Calculated properties

Task: estimate the r2SCAN+rVV10 result for Pb2K2Te2Se in C2/m, no. 12.
Answer: computed smallest direct gap including spin–orbit coupling (SOC) 0.75 eV

Q: What does r2SCAN+rVV10 give for Ag2NaSbS4 in I-42m, no. 121?
A: The computed smallest direct gap including spin–orbit coupling (SOC) is 1.13 eV.

Q: What does DFT-r2SCAN give for Bi2Li8Po in Immm, no. 71?
A: The computed smallest direct gap including spin–orbit coupling (SOC) is 0.68 eV.

Q: What does DFT-r2SCAN give for Pa2BiAcO8 in Pmmm, no. 47?
A: The computed smallest direct gap including spin–orbit coupling (SOC) is 2.26 eV.